tetragonal O4 Sb1 Sn1 (I4_1md) / r²SCAN / width of hyperbolic range: 0.21 eV / mean interband ε2 from 800 to 2500 nm: 6.3
orthorhombic Ni5 Ti1 (Cmmm) / r²SCAN / theoretical band gap: 0.0 eV